DFT results

Q: What does HSE give for the (001) surface plane of monoclinic SrH4P2O4 (C2/c) (terminated by HO over O, from the bulk band edges)?
A: The surface ionization potential is 8.04 eV.

Task: estimate the r²SCAN result for orthorhombic Sn8PdY4 (Pmm2).
Answer: product of resistivity and electron mean free path along the least favourable axis 57.2 ×10⁻¹⁶ Ω m²

Q: What does r²SCAN give for monoclinic Cd2MgPbF8 (P2/m)?
A: The NN Mg–F separation is 2.00 Å, the NN Cd–F separation is 2.21 Å and the NN Pb–F separation is 2.38 Å.

Q: What does r²SCAN give for cubic AuNi4Mg (F-43m)?
A: The bare intraband plasma frequency ħω_p is 4.50 eV, the −Re(ε)/Im(ε) at a wavelength of 633 nm is 0.42, the solar absorptance αs (opaque) is 34 %, the T_lum (film thickness 10 nm) is 26 % and the average interband ε₂ between 800 and 2500 nm is 48.

Task: estimate the GGA-PBE result for cubic EuB6 (Pm-3m).
Answer: ΔEf -0.48 eV per atom

Q: What does r²SCAN+U+rVV10 give for monoclinic MnAgK2Br6 (P2_1/c)?
A: The Ag 4d partial density of states at the Fermi level per eV per Ag atom is 0.30, the Mn 3d partial density of states at the Fermi level per eV per Mn atom is 0.18 and the Br 4p partial density of states at the Fermi level per eV per Br atom is 0.20.

Q: What does Boltzmann equation in PET-MAD, on a structure that the potential relaxed and DFT didn't give for cubic In2MgO4 (Fd-3m) (temperature: 300, grain: 50)?
A: The orientationally averaged κph at T = 300 K from the BTE with MLIP force constants is 24.49 W/m·K, the lattice contribution to the thermal conductivity at 300 K, maximum over all directions (Boltzmann transport, machine-learnt potential) is 24.49 W/m·K, the smallest principal value of the MLIP-based BTE lattice thermal conductivity tensor at 300 K is 24.49 W/m·K, the highest-to-lowest directional ratio of lattice thermal conductivity κl at 300 K obtained by solving the BTE with a machine learning potential (MLP) is 1.00, the isotropic average of κl at 300 K in the absence of isotopic disorder (MLFF-based Boltzmann transport calculation) is 24.60 W/m·K and the phonon ⟨Γ/ω⟩ at 300 K (MLIP, BTE) is 1.21 %.

Q: What does r²SCAN give for tetragonal AlGaCu2S4 (I-42m)?
A: The bulk modulus B0 is 88 GPa.

Task: estimate the r²SCAN result for tetragonal Bi2PrO4Br (P4/mmm) (at 300 K).
Answer: cubic anharmonic force as a percentage of the harmonic force at classical thermal displacements 16, 4ph percentage of the scattering rate of heat-carrying modes 15 and percentage contribution of tunneling to thermal conductivity 4

Q: What does r²SCAN give for orthorhombic Rh5NiTa6 (Immm)?
A: The ε1 at 633 nm is 1.9 and the imaginary permittivity ε″ at 633 nm is 27.

Q: What does GGA-PBEsol give for TiNbRh4Al2 (Pmm2)?
A: The resistivity ρ at 300 K is 92.4 μΩ cm.

Q: What does r²SCAN give for filled skutterudite Co4LaP12?
A: The P-site field-gradient asymmetry parameter is 0.86.

Q: What does r²SCAN give for rhombohedral GaCdAsS (R3m)?
A: The pressure dependence ∂νi/∂P of the highest-frequency vibration is 7.4 cm-1/GPa, the −d ln ω_max/d ln V is 1.55, the lowest Grüneisen parameter among modes from 50 cm-1 upward is -1.4 and the bulk modulus (K) is 66 GPa.

Q: What does r²SCAN give for tetragonal Sn4AlPd15 (P4/mmm)?
A: The DOS at the Fermi level is 0.49 per eV per atom.

Q: What does r²SCAN + spin-orbit coupling give for n-type carriers in triclinic CuY3O6 (P-1) (remark: The undoped crystal's own electrons and holes change the coefficient by 10 μV/K or more up to 10¹⁹ per cm³ at 900 K, and the second set's often at heavier doping and lower temperature too. Those values hang on the gap, and on giving electrons and holes the same relaxation time. r2SCAN usually makes a gap too narrow. HSE06 gives these bands a gap of 2.26 eV)?
A: The thermopower S with 1e+18 carriers/cm³ at 900 K is -272 μV K⁻¹, the thermopower S with 1e+19 carriers/cm³ at 900 K is -543 μV K⁻¹, the thermopower S with 1e+20 carriers/cm³ at 900 K is -358 μV K⁻¹ and the thermopower S with 1e+21 carriers/cm³ at 900 K is -165 μV K⁻¹.

Q: What does HSE06 + spin-orbit coupling give for hole-type charge carriers in cubic ZnY2Se4 (Fd-3m)?
A: The highest power factor normalised by the relaxation time at 300 K is 6.0 ×10¹⁰ W/(m K² s), the highest power factor normalised by the relaxation time at 600 K is 16 ×10¹⁰ W/(m K² s) and the highest power factor normalised by the relaxation time at 900 K is 28 ×10¹⁰ W/(m K² s).